Computed values

When Fm-3m Ag(110) on Pnma LaInO3(100) is calculated with r²SCAN+rVV10, the closest atomic contact across the interface is 2.21 angstrom and the potential step due to the interface dipole is 0.0606 eV.
When tantalum at the cadmium position in chalcopyrite CdSiP2 (1 in 10) is calculated with B3LYP, the calculated largest gap near E_F is 0.919 eV, the calculated energy separation between the highest filled and lowest empty states is 0.915 eV, the total magnetic moment per cell is 1 μB and the maximum local spin moment is 0.451 μB. In the lab, undoped CdSiP2 (chalcopyrite, I-42d) shows a band gap of 2.1 eV (77 K, pseudodirect).
We ran r²SCAN+rVV10 on Rb3Ba2NpTe6 (#12) and found that its energy offset ΔE to the next same-spin valence band is 0.00 eV.
When a neutral vacant copper site (14-fold site) in MgTiCu4 (#123) (24-atom cell) is calculated with AM05 (remark: doubtful), the total magnetic moment per cell is 1.132 μB.
We ran r2SCAN on GdAgS2 (#166) and found that its Hill-averaged shear modulus G_H is 15.62 GPa, its VRH-averaged elastic modulus E is 43.61 GPa, its single-crystal elastic constant C11 is 131.7 GPa, its single-crystal elastic constant C12 is 59.45 GPa, its single-crystal elastic constant C13 is 49.29 GPa and its single-crystal elastic constant C33 is 77.29 GPa.
When Sc3TaN4 (#156) is calculated with r2SCAN, the formation energy from the elements is -1.96 eV per atom.
When InBP2 (#26) (on the lattice of GaBP2) is calculated with M06-2X, the calculated lowest direct bandgap is 2.686 eV.
We ran r2SCAN on Cr3FeRh4 (I4/mmm) (remark: metallic, and in good metals electrons carry most of the heat) and found that its bulk modulus divided by modulus of rigidity is 1.76, its longitudinal sound velocity v_L is 5.91 km s⁻¹, its transverse speed of sound is 3.36 km s⁻¹, its mean sound velocity v_m is 3.73 km s⁻¹, its characteristic Debye temperature Θ is 468 K and its κ_min is 1.2 W m⁻¹ K⁻¹.
When ZnO (#156) (at 300 K) is calculated with r2SCAN, the frequency below which phonons contribute 50% of κ_L is 69 1/cm and the frequency below which phonons contribute 90% of κ_L is 165 1/cm.
We ran r2SCAN on W2MoN5 (#8) and found that its volume per atom is 10.5 Å3/atom.
We ran PBEsol on Zr5S4 (#87) (at 5 GPa) and found that its volume per atom is 19.0 Å3/atom.
When C11H11N3O (P-1) is calculated with r²SCAN+rVV10, the mean Bader basin volume V_Bader of C is 10.3 Å³, the mean Bader basin volume V_Bader of H is 5.6 Å³, the mean Bader basin volume V_Bader of O is 17.8 Å³ and the mean Bader basin volume V_Bader of N is 13.4 Å³.
We ran r²SCAN+rVV10 with HSE06 band edges on Pr on Mg's site in MgBe2Te3 (Cc) (remark: further charges may be stable; 4f levels left out) and found that its (+/0) defect level above the top of the valence band is 1.94 eV and its donor ionization energy (+/0) is 0.82 eV.
We ran r2SCAN on ScCuSi (#189) and found that its R(450 nm) is 46 %, its R(550 nm) is 49 %, its R(633 nm) is 49 % and its R(650 nm) is 50 %.
We ran r2SCAN on Fe7Ni (#139) and found that its distance between nearest iron atoms is 2.47 angstrom and its minimum iron–nickel bond distance d_min is 2.47 angstrom.
We ran HSE06 on Ge on Si's site next to Mg on Si's site in 4H-SiC (P63mc) and found that its binding energy E_b for E_F at the VBM (positive means attraction) is -0.04 eV, its binding energy E_b for E_F at midgap (positive means attraction) is -0.10 eV, its binding energy E_b for E_F at the CBM (positive means attraction) is -0.10 eV and its binding energy E_b for neutral defects (positive means attraction) is -0.05 eV.
When CsCr(PO4)2 (#12) is calculated with r²SCAN+U, the magnitude of the Cr quadrupole coupling constant is 17.9 MHz, the highest nuclear quadrupole resonance frequency of chromium is 9.54 MHz, the P-site V_zz is -4.10 ×10²¹ V/m² and the η_Q(P) is 0.17.
When Nb6WPt (I4/mmm) is calculated with r2SCAN, the R(450 nm) is 60 %, the R(550 nm) is 64 %, the R(633 nm) is 68 % and the R(650 nm) is 68 %.
When V substituting for Ta (17-fold site) in Ta5Si3N (P63/mcm) (10% V) is calculated with r2SCAN, the lattice parameter along the a axis is 7.403 angstrom, the c is 5.366 angstrom, the mean dopant–neighbour distance over the 2 closest atoms is 2.134 angstrom and the change in average atomic volume is -1.137 %.
When holes in Ga2TiO5 (C2/c) is calculated with r²SCAN+SOC, the thermoelectric power (TEP) at room temperature with doping of 1e+18 per cubic centimetre is 708 μV K⁻¹, the thermoelectric power (TEP) at room temperature with doping of 1e+19 per cubic centimetre is 510 μV K⁻¹, the thermoelectric power (TEP) at room temperature with doping of 1e+20 per cubic centimetre is 316 μV K⁻¹ and the thermoelectric power (TEP) at room temperature with doping of 1e+21 per cubic centimetre is 142 μV K⁻¹.
We ran r2SCAN on SrMgPdGa (#160) (remark: metallic, and in good metals electrons carry most of the heat) and found that its bulk modulus divided by modulus of rigidity is 2.27, its longitudinal sound velocity v_L is 3.89 km s⁻¹, its transverse speed of sound is 2.05 km s⁻¹, its mean sound velocity v_m is 2.29 km s⁻¹, its characteristic Debye temperature Θ is 234 K and its κ_min is 0.52 W m⁻¹ K⁻¹.
When Al3PBiSb (P3m1) is calculated with PET-OMAD-S (machine-learned potential), the bulk modulus B_0 is 55 GPa.
When C3H5NO2SZn (#19) is calculated with HSE06, the calculated minimum direct band gap is 5.66 eV and the calculated SOC-corrected band gap is 5.63 eV.
We ran r2SCAN on ordered NaMgAs0.5P0.5 (#99) (remark: without LO-TO splitting) and found that its highest phonon wavenumber at q = 0 (without LO–TO splitting) is 344 1/cm.